DFT results

Crystal, Method, Remark, Vibrational entropy at 300 K [k_B per atom], Zero-point energy [meV/atom]
"antimony-tellurium-selenium-sulfur glass (52 at.% Sb, 14 at.% Te, 21 at.% Se and 13 at.% S)", r2SCAN+rVV10, a learned potential made the glass, 5.48, 21.7
La-Hf-Bi-O glass (cation ratio La:Hf:Bi = 50:36:14), r2SCAN+rVV10, a learned potential made the glass, 2.99, 55.1
"arsenic-tellurium-selenium-sulfur glass (13 at.% As, 15 at.% Te, 41 at.% Se and 31 at.% S)", r2SCAN+rVV10, a learned potential made the glass, 4.96, 28.8
"C:H glass (9 at.% H, density 2.375 g/cm³)", r2SCAN+rVV10, a learned potential made the glass, 0.613, 178
Al-doped HfO2 glass (5 cation % Al), r2SCAN+rVV10, a learned potential made the glass, 2.41, 68.5
(Sn0.8Ge0.2)O2 glass, r2SCAN+rVV10, a learned potential made the glass, 2.31, 71.2
"palladium-copper-silicon glass (81 at.% Pd, 5 at.% Cu and 14 at.% Si)", DFT (r2SCAN), a learned potential made the glass, 4.43, 29.1
amorphous Nb94Si6 oxide, r2SCAN+rVV10, a learned potential made the glass, 2.33, 73.0
Si27.9Ca10.8O50.9N10.4 glass, r2SCAN+rVV10, a learned potential made the glass, 1.84, 95.2
Zn-Al-In-O glass (cation ratio Zn:Al:In = 64:31:5), r2SCAN+rVV10, a learned potential made the glass, 2.44, 69.2
"antimony-tellurium-selenium-sulfur glass (22 at.% Sb, 32 at.% Te, 24 at.% Se and 22 at.% S)", r2SCAN+rVV10, a learned potential made the glass, 5.33, 23.6
amorphous Co70Hf18Fe12, DFT (r2SCAN), a learned potential made the glass, 3.93, 32.7
"iron-hafnium-carbon glass (86 at.% Fe, 8 at.% Hf and 6 at.% C)", DFT (r2SCAN), a learned potential made the glass, 3.56, 38.3
"germanium-tellurium-selenium glass (28 at.% Ge, 17 at.% Te and 55 at.% Se)", r2SCAN+rVV10, a learned potential made the glass, 5.02, 26.6
amorphous Co72Ta12B11Fe5, DFT (r2SCAN), a learned potential made the glass, 3.43, 41.5
amorphous Hf75Sc20Si5 oxynitride with 50% N, r2SCAN+rVV10, a learned potential made the glass, 2.39, 70.0
germanium-sulfur glass (17 at.% Ge and 83 at.% S), r2SCAN+rVV10, a learned potential made the glass, 3.79, 43.4
amorphous Co71P18Mo6B5, DFT (r2SCAN), a learned potential made the glass, 3.31, 42.7
Zn-Ga-O glass (cation ratio Zn:Ga = 66:34), r2SCAN+rVV10, a learned potential made the glass, 2.68, 62.6
amorphous Hf56La27Si17 oxynitride with 34% N, r2SCAN+rVV10, a learned potential made the glass, 2.51, 69.5
"Si0.659N0.341:H glass (12 at.% H, density 2.165 g/cm³)", r2SCAN+rVV10, a learned potential made the glass, 1.70, 103
"cobalt-zirconium-nickel glass (73 at.% Co, 15 at.% Zr and 12 at.% Ni)", DFT (r2SCAN), a learned potential made the glass; some cells are partly ordered, 3.78, 33.9
Al-Si-Y-La-O glass (cation ratio Al:Si:Y:La = 51:20:15:14), r2SCAN+rVV10, a learned potential made the glass, 1.97, 84.1
Si19.4Al10.8Zr3.7B3.4O52.6N10 glass, r2SCAN+rVV10, a learned potential made the glass, 1.65, 100